Calculated properties

According to HSE06, Cu3Pd3Mg2 in Pmmm has a N(E) within ~0.4 eV of E_F of 0.184 states/eV per atom. At the HSE06 level, SnIn3Pt2Ca2 in Cm shows a N(E) within ~0.4 eV of E_F of 0.301 states/eV per atom. According to r2SCAN, HfNbTaTiC4 in P-1 has a N(E) within ~0.4 eV of E_F of 0.277 states/eV per atom. According to PBEsol, Ni2UB2C in I4/mmm (uniaxial [110] strain of +2.25%, laterally clamped) has a N(E) within ~0.4 eV of E_F of 1.024 states/eV per atom, a maximum local spin moment of 1.119 Bohr magnetons, a ΔE vs. the undeformed cell of 6.886 meV/atom and an axial stress under uniaxial loading (tensile positive) of 9.050 GPa. At the r2SCAN level, Ru6Nb4YLa in I4/mmm shows a N(E) within ~0.4 eV of E_F of 0.640 states/eV per atom, a highest Γ-point phonon frequency of the simulation cell of 260.4 cm-1 and an excess enthalpy over a mechanical mixture of P4/mmm YNb2Ru3 and P4/mmm LaNb2Ru3 of 17.45 meV/atom. According to PBEsol, RuTiZrN3 in P312 has a N(E) within ~0.4 eV of E_F of 0.486 states/eV per atom, a Voigt–Reuss–Hill shear modulus of 135.5 GPa, an aggregate Young's modulus Y (VRH) of 351.4 GPa, a C11 of 420.4 GPa, a C12 of 185.7 GPa and a C13 of 200.3 GPa. According to WC, Ni8Co2Rh in C2/m (biaxially strained by -2.4% in the (010) plane) has a N(E) within ~0.4 eV of E_F of 1.333 states/eV per atom, a spin polarisation in the vicinity of the Fermi level of -50.34 % and a maximum local spin moment of 1.745 Bohr magnetons. According to r2SCAN, neutral antisite silicon on the gold sublattice (Si_Au) in AuSrSi in P63/mmc (supercell size: 24 atoms) (remark: doubtful) has a N(E) within ~0.4 eV of E_F of 0.385 states/eV per atom. According to HSE06, a titanium substitutional on zirconium (Ti_Zr) (17-fold site) in CoZr5Sb3 in P63/mcm (1 of 20 replaced) has a N(E) within ~0.4 eV of E_F of 0.520 states/eV per atom. At the HSE06 level, a palladium substitutional on nickel (Pd_Ni) in Ni2ZrSb in P63/mmc (1 of 16 replaced) shows a N(E) within ~0.4 eV of E_F of 0.443 states/eV per atom. According to SCAN, CrGa4 in Im-3m (remark: doubtful) has a N(E) within ~0.4 eV of E_F of 0.171 states/eV per atom. According to TM, SnHf4Ge in P4/mcc has a N(E) within ~0.4 eV of E_F of 0.482 states/eV per atom. At the LDA level, Zr3HfCN3 in P4mm shows a N(E) within ~0.4 eV of E_F of 0.298 states/eV per atom. According to PBEsol, OsCo3V4 in Im-3m has a N(E) within ~0.4 eV of E_F of 1.113 states/eV per atom, a spin polarisation in the vicinity of the Fermi level of 30.53 %, a Voigt–Reuss–Hill shear modulus of 83.88 GPa, an aggregate Young's modulus Y (VRH) of 226.1 GPa, a maximum local spin moment of 1.249 Bohr magnetons and a MAE (positive for easy axis) of 0.000 meV/atom. At the vdW-DF-cx level, the neutral phosphorus vacancy (V_P) (site 2 of 2) in Y8P3S4 in C2/m (supercell size: 30 atoms) shows a N(E) within ~0.4 eV of E_F of 0.423 states/eV per atom. At the PBEsol level, Al3Ru8Ti5 in P2/m shows a N(E) within ~0.4 eV of E_F of 0.460 states/eV per atom. According to v2-sregTM, MnNb2Ta2 in I4/mmm has a N(E) within ~0.4 eV of E_F of 0.879 states/eV per atom. At the PBEsol level, an indium substitutional on gallium (In_Ga) (next to 1 N) in AlGa7N5As3 in P3m1 (1 of 14 replaced) shows a N(E) within ~0.4 eV of E_F of 0.105 states/eV per atom. According to MS1, a germanium substitutional on aluminum (Ge_Al) (site 4 of 6) in Al12Co7 in P-1 (1 of 24 replaced) has a N(E) within ~0.4 eV of E_F of 0.452 states/eV per atom. At the HSE06 level, ZnNiCoZr in F-43m shows a N(E) within ~0.4 eV of E_F of 0.576 states/eV per atom. At the vdW-DF-C09 level, VSe2 in P-3m1 (spin-unpolarized) shows a N(E) within ~0.4 eV of E_F of 0.687 states/eV per atom. At the PBEsol level, a neutral Li vacancy in Li2HgHF6 in C2/m (30-atom cell) shows a N(E) within ~0.4 eV of E_F of 0.242 states/eV per atom. At the BEEF-vdW level, Al6Zn6ScY2 in Fmmm (uniaxial [001] strain of +2.4%, laterally clamped) shows a N(E) within ~0.4 eV of E_F of 0.299 states/eV per atom. At the WC level, HgMg2O3 in P2/m shows a N(E) within ~0.4 eV of E_F of 0.146 states/eV per atom.